First-principles data

tetragonal Ir2MgSiSr in P4/nmm / DFT-r2SCAN / resistivity rise at 300 K 0.38 % per K / resistivity at 77 K 1.9 μΩ cm / resistivity of 8nm wire along best of three axes at 300 K 18 μΩ cm / current weighted mean free path at 300 K 22 nm / Drude lifetime at 300 K 33 fs / electronic thermal conductivity by Wiedemann Franz at 300 K 60 W/(m K)
Heusler InNi2Sc / DFT-r2SCAN / resistivity rise at 300 K 0.35 % per K / resistivity at 77 K 2.6 μΩ cm / resistivity of 8nm wire along best of three axes at 300 K 22 μΩ cm / current weighted mean free path at 300 K 6.9 nm / Drude lifetime at 300 K 12 fs / electronic thermal conductivity by Wiedemann Franz at 300 K 51 W/(m K)
Hf4AlC2S in P-6m2 / PBEsol+SOC / resistivity rise at 300 K 0.40 % per K / resistivity at 77 K 2.6 μΩ cm / resistivity of 8nm wire along best of three axes at 300 K 34 μΩ cm / current weighted mean free path at 300 K 13 nm / Drude lifetime at 300 K 23 fs / electronic thermal conductivity by Wiedemann Franz at 300 K 35 W/(m K)
Ti2Ta2In in I4/mmm / PBEsol+SOC / resistivity rise at 300 K 0.36 % per K / resistivity at 77 K 4.9 μΩ cm / resistivity of 8nm wire along best of three axes at 300 K 27 μΩ cm / current weighted mean free path at 300 K 3.4 nm / Drude lifetime at 300 K 8.3 fs / electronic thermal conductivity by Wiedemann Franz at 300 K 24 W/(m K)
hexagonal InPdSm in P-62m / DFT-r2SCAN / resistivity rise at 300 K 0.34 % per K / resistivity at 77 K 14 μΩ cm / resistivity of 8nm wire along best of three axes at 300 K 48 μΩ cm / current weighted mean free path at 300 K 3.7 nm / Drude lifetime at 300 K 5.7 fs / electronic thermal conductivity by Wiedemann Franz at 300 K 11 W/(m K)
tetragonal AuBaGeZn2 in I4mm / DFT-r2SCAN / resistivity rise at 300 K 0.34 % per K / resistivity at 77 K 4.9 μΩ cm / resistivity of 8nm wire along best of three axes at 300 K 33 μΩ cm / current weighted mean free path at 300 K 8.0 nm / Drude lifetime at 300 K 8.8 fs / electronic thermal conductivity by Wiedemann Franz at 300 K 31 W/(m K)
tetragonal AuPdSi2Y in I-4m2 / DFT-r2SCAN / resistivity rise at 300 K 0.37 % per K / resistivity at 77 K 2.1 μΩ cm / resistivity of 8nm wire along best of three axes at 300 K 19 μΩ cm / current weighted mean free path at 300 K 11 nm / Drude lifetime at 300 K 13 fs / electronic thermal conductivity by Wiedemann Franz at 300 K 57 W/(m K)
tetragonal LaRh2Si2 in I4/mmm / DFT-r2SCAN / resistivity rise at 300 K 0.38 % per K / resistivity at 77 K 3.2 μΩ cm / resistivity of 8nm wire along best of three axes at 300 K 24 μΩ cm / current weighted mean free path at 300 K 8.1 nm / Drude lifetime at 300 K 12 fs / electronic thermal conductivity by Wiedemann Franz at 300 K 31 W/(m K)
rhombohedral CNi3 in R-3c / DFT-r2SCAN / resistivity rise at 300 K 0.38 % per K / resistivity at 77 K 3.9 μΩ cm / resistivity of 8nm wire along best of three axes at 300 K 30 μΩ cm / current weighted mean free path at 300 K 4.4 nm / Drude lifetime at 300 K 13 fs / electronic thermal conductivity by Wiedemann Franz at 300 K 26 W/(m K)
hexagonal CdDyGa in P-62m / DFT-r2SCAN / resistivity rise at 300 K 0.35 % per K / resistivity at 77 K 8.2 μΩ cm / resistivity of 8nm wire along best of three axes at 300 K 44 μΩ cm / current weighted mean free path at 300 K 21 nm / Drude lifetime at 300 K 36 fs / electronic thermal conductivity by Wiedemann Franz at 300 K 16 W/(m K)
tetragonal AgAl4Ga2La in P4/mmm / DFT-r2SCAN / resistivity rise at 300 K 0.36 % per K / resistivity at 77 K 5.0 μΩ cm / resistivity of 8nm wire along best of three axes at 300 K 48 μΩ cm / current weighted mean free path at 300 K 9.5 nm / Drude lifetime at 300 K 12 fs / electronic thermal conductivity by Wiedemann Franz at 300 K 26 W/(m K)
tetragonal PSnSr in P4/nmm / PBEsol+SOC / resistivity rise at 300 K 0.35 % per K / resistivity at 77 K 7.5 μΩ cm / resistivity of 8nm wire along best of three axes at 300 K 52 μΩ cm / current weighted mean free path at 300 K 7.6 nm / Drude lifetime at 300 K 8.3 fs / electronic thermal conductivity by Wiedemann Franz at 300 K 21 W/(m K)
AuCu3-type In3Y in Pm-3m / DFT-r2SCAN / resistivity rise at 300 K 0.35 % per K / resistivity at 77 K 2.6 μΩ cm / resistivity of 8nm wire along best of three axes at 300 K 29 μΩ cm / current weighted mean free path at 300 K 9.5 nm / Drude lifetime at 300 K 8.6 fs / electronic thermal conductivity by Wiedemann Franz at 300 K 55 W/(m K)
tetragonal Ge4Ni3PdY2 in P-4m2 / DFT-r2SCAN / resistivity rise at 300 K 0.36 % per K / resistivity at 77 K 3.8 μΩ cm / resistivity of 8nm wire along best of three axes at 300 K 31 μΩ cm / current weighted mean free path at 300 K 5.6 nm / Drude lifetime at 300 K 9.3 fs / electronic thermal conductivity by Wiedemann Franz at 300 K 32 W/(m K)